r2SCAN run on Sc8CuSe3 [Pm] finished: saturation magnetisation μ_0M_s = 0.024 T, Fermi-level spin polarization = -3 %
r2SCAN run on V2Rh3In [P4/mmm] finished: formation energy from the elements = -0.4 eV atom⁻¹